Calculated properties

The random-alloy phase of Sn0.625Rh0.375S (space group Pnma, no. 62) was studied in r2SCAN+rVV10, where its average NN distance d(Sn–Sn) equals 3.07 angstrom, its average Sn–Rh bond length equals 2.70 angstrom, its average Sn–S bond length equals 2.66 angstrom, its average NN distance d(Rh–Rh) equals 3.02 angstrom and its average Rh–S bond length equals 2.39 angstrom.
The random-alloy phase of (V0.125Fe0.875)2O3 (space group R-3c, no. 167) was studied in r2SCAN+U, where its average V–O bond length equals 2.02 angstrom and its average Fe–O bond length equals 2.04 angstrom.
The random-alloy phase of AgAl0.5Sc0.5O2 (space group R-3m, no. 166) was studied in DFT (r2SCAN), where its average Al–O bond length equals 1.94 angstrom and its average Sc–O bond length equals 2.10 angstrom.
A random alloy of Pd0.746Cu0.254 (space group Fm-3m) was studied in DFT (r2SCAN), where its average NN distance d(Pd–Pd) equals 2.74 angstrom, its average Pd–Cu bond length equals 2.69 angstrom and its average NN distance d(Cu–Cu) equals 2.68 angstrom.
Within DFT (r2SCAN), the random-alloy phase of Ru0.733Fe0.267Si (space group Pm-3m, no. 221) is found to have an average Ru–Si bond length of 2.50 angstrom and an average Fe–Si bond length of 2.45 angstrom.
Within r2SCAN+U, the random-alloy phase of Ni2.167Mn0.833V2O8 (space group Cmce, no. 64) is found to have an average Ni–O bond length of 2.07 angstrom and an average Mn–O bond length of 2.14 angstrom.